First-principles data

According to r²SCAN+rVV10, a (21-31) slab of Ag-Cd-In compound Ag3CdIn4 (space group R-3m) has a surface energy per unit area of 0.66 J/m².
According to r²SCAN+rVV10, 1L-MoSSe (S side down) supported on Ti2CCl2 has an unrelaxed interfacial cleavage energy of 0.308 J/m², an equilibrium interlayer distance deq of 3.16 Å, a work function Φ of the contact of 4.62 eV and a vacuum level change (sheet-covered minus bare surface) of -0.579 eV.
At the r²SCAN+U level, BaCo2(PO4)2 (space group P-3) shows a hole eff. mass (ab plane) of 41 m_e and a hole mass parallel to the c-axis of 14 m_e.
According to HSE06 with spin–orbit coupling, holes in LaPS (space group Pnma) has a maximum S²σ/τ at 300 K of 8.0 ×10¹⁰ W/(m K² s), a maximum S²σ/τ at 600 K of 17 ×10¹⁰ W/(m K² s) and a maximum S²σ/τ at 900 K of 24 ×10¹⁰ W/(m K² s).
According to r²SCAN+rVV10, ordered RbSn0.25Ge0.25Si0.5 (space group I-4) has a modulus of rigidity of 10 GPa and a Young modulus of 25 GPa.
At the r²SCAN shifted to the HSE06 gap level, Sr6Cu(CN2)2N3 (space group P21/c) shows an index of refraction at 589 nm for light polarized 39° from the c-axis of 2.15, a RI at 589 nm (vibration direction 41° from a) of 2.28 and a RI at 589 nm (along b) of 2.56.
According to r2SCAN, titanium tantalum germanide (TiTa5Ge3) (space group R3) (ε_biax = +0.8% in the (0001) plane) has an a of 5.778 Å, a lattice constant c of 16.86 Å, a ρ of 11.96 g/cm^3, a mean nearest-neighbour distance of 2.604 Å, a shortest Ti–neighbor distance in the first coordination shell of 2.589 Å and a maximum distance from Ti to its first-shell neighbors of 2.856 Å.
At the r2SCAN level, B2AsP (space group P3m1) (3 + 3 superlattice) shows a volume of 12.7 Å³ per atom.
At the PBEsol with spin–orbit coupling level, the Ba-Zn-In-Sn compound BaZnIn2Sn (space group I4mm) shows an ωp (E ∥ a) of 3.7 eV and a plasma energy along the c axis of 2.4 eV.
At the r²SCAN with HSE06 band edges level, a manganese dopant on a cadmium site in Cd3O2S (space group Cc) (Wyckoff site 4a, x = 0.06, y = 0.23, z = 0.51) shows a transition level ε(3+/2+) measured from the VBM of 0.21 eV, a transition level ε(3+/2+) measured down from the CBM of 0.94 eV, a transition level ε(2+/+) measured from the VBM of 0.45 eV, a transition level ε(2+/+) measured down from the CBM of 0.70 eV, a transition level ε(+/0) measured from the VBM of 0.96 eV and a transition level ε(+/0) measured down from the CBM of 0.18 eV.
At the r²SCAN+rVV10 level, potassium manganese sulfide (K2MnS3) (space group Cmcm) shows a net magnetic moment μ of 0.00 μ_B/atom.
According to r²SCAN+rVV10, C16H15NO5 (space group P21) has a nitrogen electric field gradient (Vzz) of -7.15 ×10²¹ V/m², a ηQ(N) of 0.20, a N quadrupolar coupling constant CQ (absolute value) of 3.53 MHz and a highest N NQR frequency of 2.83 MHz.
At the r2SCAN level, the Au-Pd-In compound Au2PdIn (space group P4/mmm) (remark: metallic, and in good metals electrons carry most of the heat) shows a Wiedemann–Franz electronic thermal conductivity at 300 K of 55 W/m-K, a Pugh's ratio B/G of 6.48, a longitudinal wave velocity of 3.43 km/s, a transverse elastic wave velocity vt of 1.23 km/s, a mean sound velocity vm of 1.39 km/s, a TD of 160 K and a minimum lattice thermal conductivity κ_min of 0.49 W/m-K.
At the r²SCAN+rVV10 level, strontium bismuth oxide (SrBi5O9) (space group P1) shows an E_exf (unrelaxed layer) of 59.4 meV Å⁻², a center-to-center distance between adjacent layers in the bulk of 9.52 Å and a shortest interlayer contact distance d_min of 2.71 Å.
According to r²SCAN+U, manganese niobium oxide (MnNbO4) (space group P2/c) has an electron effective mass m* of 1.50 m_e.
At the r²SCAN+rVV10 level, potassium neodymium telluride (KNdTe4) (space group P4/nbm) (remark: 4f levels left out) shows a bandgap pressure coefficient αP of -20.4 meV/GPa, a calculated slope of Eg versus the natural logarithm of volume of 0.56 eV, a calculated direct-gap volume deformation potential aV of 1.46 eV and an inverse volume compressibility of 27.3 GPa.
At the r²SCAN shifted to the HSE06 gap level, Na2MgTeS4 (space group Imma) shows a refractive index n (λ → ∞) of 2.91, a high-frequency dielectric constant of 8.46, a refractive index n (λ = 589 nm) of 3.48, a long-wavelength birefringence of 0.263, an optical anisotropy Δn (589 nm) of 0.665 and a photon energy at which the direct absorption coefficient reaches 1 μm⁻¹ of 1.74 eV.
At the r²SCAN+rVV10 level, barium strontium antimonide (Ba2Sr2Sb3) (space group C2/m) shows a stiffness coefficient c11 of 44.6 GPa, a stiffness coefficient c12 of 24.3 GPa, a stiffness coefficient c13 of 8.4 GPa, a stiffness coefficient c22 of 53.5 GPa, a stiffness coefficient c23 of 28.0 GPa and a stiffness coefficient c33 of 50.9 GPa.
According to r²SCANh, radium molybdenum fluoride (RaMoF6) (space group R-3m) (ε_biax = +2% in the (11-20) plane) has a largest atomic spin magnetic moment of 1.720 μB.
According to r²SCAN+rVV10, potassium silver copper telluride (KAgCu2Te2) (space group C2/m) has a potassium electric field gradient (Vzz) of -0.61 ×10²¹ V/m², a ηQ(K) of 0.24, a K quadrupolar coupling constant CQ (absolute value) of 0.887 MHz, a highest K NQR frequency of 0.447 MHz, a silver electric field gradient (Vzz) of -6.45 ×10²¹ V/m² and a ηQ(Ag) of 0.50.
At the HSE06 level, CsBSe2 (space group C2/c) shows a calculated minimum direct band gap of 3.55 eV and a calculated electronic band gap Eg with SOC included of 3.29 eV.
At the r²SCAN+U level, Sr2MnCrCmO7 (space group I4mm) shows a nearest-neighbour Mn–O distance of 1.90 Å, a nearest-neighbour Cr–O distance of 1.92 Å, a nearest-neighbour Sr–O distance of 2.45 Å and a closest curium–oxygen separation of 2.60 Å.
According to r2SCAN, cobalt palladium indium selenide (CoPd3In2Se6) (space group P-3m1) has a lightness (L*) of 76, a CIELAB a* of 3, a colour coordinate b* of 2 and a C* (CIELAB color) of 3.
At the r²SCAN with HSE06 band edges level, an antimony dopant on a tantalum site in Ta3N5 (tantalum(V) nitride) (space group Cmcm) (8f position, fractional coordinates 0, 0.13, 0.56, with the compound's decomposition products as reservoirs) shows an E_f(q = +2, EF = E_VBM) of 4.12 eV, an E_f(q = 0, EF = E_VBM) of 3.56 eV, an E_f(q = -1, EF = E_VBM) of 6.12 eV and an E_f(q = -2, EF = E_VBM) of 8.22 eV.